{"formula": "SrSn2Sb2", "sg": "P-3m1", "xc": "DFT (PBE)", "enthalpy of formation [eV atom⁻¹]": -0.3}